Within optPBE-vdW, cubic Ti₆PdAg (space group Pm3̄) is found to have a unit-cell volume (Z = 1) of 133.0 Å³ and a volume per atom of 16.63 Å³.

Within r²SCAN, orthorhombic RuSbTe (space group Pmn2₁) is found to have a volume of the unit cell of 135.6 Å³, a number of atoms in the cell of 6 and a volume per atom of 22.60 Å³.